First-principles data

| Crystal | Space group | Theory | Distance to the convex hull [meV/atom] | Crystal binding energy relative to isolated atoms [eV atom⁻¹] | Fermi-level density of states [per eV per atom] | Bare electronic specific heat coefficient γ [mJ/(mol K²)] | Density [g/cc] |
|---|---|---|---|---|---|---|---|
| MgMnRh2 | P4/mmm | r2SCAN | 0.0 | 4.42 | 0.55 | 5.16 | 8.34 |
| Sc11Fe4Ga9 | Cmmm | r2SCAN | 72 | 4.17 | 0.39 | 22.3 | 5.27 |
| ordered SrPdGa0.5Al0.5 | Ibam | r2SCAN | 72 | 3.68 | 0.56 | 3.96 | 5.56 |
| Ba3MgZn2 | P4/mmm | r2SCAN | 37 | 1.91 | 0.75 | 10.56 | 4.31 |